Calculations on BiCmI6 (C2) with r2SCAN+rVV10 yield an in-plane mh* of 2.6 m_e, a DOS effective mass m*_DOS (holes) of 2.0 m_e, a valence-band effective DOS at room temperature of 7.3e+19 per cm³, a spacing between the uppermost valence band and the next one of like spin of 0.00 eV and an energy offset to the valence-band maximum of the other spin channel of 0.14 eV.

With r2SCAN+rVV10, we obtain for C8H20Cl4CuN2O4 (P21/c, no. 14) an in-plane mh* of 1.8 m_e, a DOS effective mass m*_DOS (holes) of 2.0 m_e, a valence-band effective DOS at room temperature of 6.9e+19 per cm³, a spacing between the uppermost valence band and the next one of like spin of 0.00 eV and an energy offset to the valence-band maximum of the other spin channel of 0.45 eV.